DFT results

Within r2SCAN, Ni2Pt3 in No. 166 is found to have a cell volume V (hexagonal axes, Z = 3) of 208.0 Å³ and a volume per atom of 13.87 Å³. Within vdW-DF2, BiSb3As4Se4 in No. 8 is found to have a cell volume V (24 atoms) of 760.5 Å³ and a volume per atom of 31.69 Å³. Within PET-OMat-S (machine-learned potential), Zr3VO8 in No. 71 is found to have a cell volume V of 298.0 Å³ and a number of formula units Z of 2. Within PBEsol, MnZnSi in No. 139 is found to have a cell volume V (12 atoms) of 157.5 Å³. AgZn2GaO4 in No. 121 was studied in r2SCAN, where its cell volume V equals 201.1 Å³, its number of formula units Z equals 2 and its volume per atom equals 12.57 Å³. CrCo6Sn in No. 123 was studied in PBEsol (remark: doubtful), where its cell volume V (Z = 1) equals 90.46 Å³. Within PBE, rubidium carbonate (Rb2CO3) in No. 193 is found to have a cell volume V (Z = 2) of 219.6 Å³ and a volume per atom of 18.30 Å³. Within r2SCAN, Au6ZnSb in No. 12 is found to have a cell volume V (Z = 2) of 296.5 Å³.